Simulation summary

GFN1-xTB (tight binding) run on PbSi2N4 (P21/m) finished: volume of the conventional unit cell (Z = 2) = 192.2 Å³
MACE-MPA-0 (machine-learned potential) run on orthorhombic AuAg (Pmmn, orthorhombic) finished: volume of the conventional unit cell (Z = 2) = 71.91 Å³
GGA-PBEsol run on orthorhombic NbCu2 (Immm, orthorhombic) finished: unit cell volume = 80.95 Å³, number of atoms in the cell = 6
r²SCAN run on orthorhombic NaTl2LuF6 (Pmma, orthorhombic) finished: volume of the conventional unit cell = 338.6 Å³, number of atoms in the cell = 20
r²SCAN+SOC run on rhombohedral RhTeS2 (R-3m, rhombohedral) finished: cell volume V (hexagonal axes) = 255.0 Å³, number of atoms in the cell = 12
WC run on AlGaB2As4 (P-42m) finished: unit-cell volume = 144.1 Å³, number of formula units Z = 1, volume per atom = 18.01 Å³
GGA-PBEsol run on RbCl (Pm-3m) finished: cell volume (Z = 1) = 58.76 Å³
r²SCAN run on orthorhombic Zr3BN (Cmcm, orthorhombic) finished: unit cell volume = 300.6 Å³, number of formula units Z = 4, volume per atom = 15.03 Å³
PET-OMAD-S (machine-learned potential) run on LaZr3N4 (Pm-3m) finished: unit cell volume = 106.4 Å³, number of formula units Z = 1
PET-OMAD-S (machine-learned potential) run on orthorhombic BeHgZn3S5 (Imm2, orthorhombic) finished: cell volume V (20 atoms) = 384.0 Å³, volume per atom = 19.20 Å³
PET-OMAD-S (machine-learned potential) run on CdZn3S2Se2 (P3m1) finished: unit-cell volume = 176.6 Å³, number of formula units Z = 1
r²SCAN run on monoclinic Cs2ThO3 (C2/m, monoclinic) finished: volume of the unit cell (24 atoms) = 537.4 Å³
revPBE run on L12 Zr3Al finished: unit cell volume (4 atoms) = 85.40 Å³, volume per atom = 21.35 Å³
GGA-PBEsol run on trigonal Te (P3_221, trigonal) finished: unit cell volume = 96.07 Å³, number of atoms in the cell = 3
r²SCAN+rVV10 run on Cu2MnGa (P4/nmm) finished: unit cell volume (Z = 2) = 102.7 Å³
r²SCAN run on Zr3Pt2RuZn3 (P-62m) finished: volume of the conventional unit cell (9 atoms) = 153.8 Å³, volume per atom = 17.09 Å³
LDA run on hexagonal Ni6PGaSn (P-6, hexagonal) finished: volume of the conventional unit cell = 105.6 Å³, number of formula units Z = 1
AM05 run on orthorhombic CsMgAgS2 (Cmme, orthorhombic) finished: volume of the unit cell (Z = 4) = 545.8 Å³, volume per atom = 27.29 Å³
GFN1-xTB (tight binding) run on orthorhombic SnSi11 (Pmm2, orthorhombic) finished: unit cell volume = 271.6 Å³, number of formula units Z = 1
r²SCAN run on ScPdAl (Pnma) finished: conventional cell volume (12 atoms) = 210.8 Å³
r²SCAN run on trigonal Li5Ag4Sb3 (P3m1, trigonal) finished: unit cell volume = 222.0 Å³, number of atoms in the cell = 12
PET-MAD-S 1.6 (machine-learned potential) run on Zn3S2Se (I-4m2) finished: conventional cell volume = 247.2 Å³, number of atoms in the cell = 12
r²SCAN+rVV10 run on tetragonal La5RuTe4 (I4/m, tetragonal) finished: conventional cell volume (Z = 2) = 658.8 Å³, volume per atom = 32.94 Å³
r²SCAN run on RaCoAm2S5 (I4/mcm) finished: unit cell volume (36 atoms) = 829.8 Å³
r²SCAN run on rhombohedral Nd2Ru3Pd (R-3m, rhombohedral) finished: volume of the conventional unit cell (hexagonal axes) = 336.8 Å³, number of formula units Z = 3
HSE run on monoclinic Na2CO2(C2O4) (C2/m, monoclinic) finished: volume of the unit cell (22 atoms) = 345.4 Å³
r²SCAN run on orthorhombic Hf3GeC (Cmcm, orthorhombic) finished: unit cell volume = 333.8 Å³, number of atoms in the cell = 20
GGA-PBE run on monoclinic ScInSi2O7 (C2, monoclinic) finished: unit cell volume = 267.0 Å³, number of formula units Z = 2, volume per atom = 12.14 Å³
r²SCAN+rVV10 run on orthorhombic La4Bi2SeS (Imma, orthorhombic) finished: volume of the unit cell = 1002 Å³, number of formula units Z = 4
r²SCAN run on Cu3NiPd2O6 (Pmmm) finished: conventional cell volume = 134.5 Å³, number of atoms in the cell = 12
r²SCAN run on trigonal Pd3P2S8 (P-3m1, trigonal) finished: unit-cell volume = 315.5 Å³, number of atoms in the cell = 13
rev-vdW-DF2 run on monoclinic TaWAs4 (Cm, monoclinic) finished: conventional cell volume = 211.3 Å³, number of atoms in the cell = 12, volume per atom = 17.61 Å³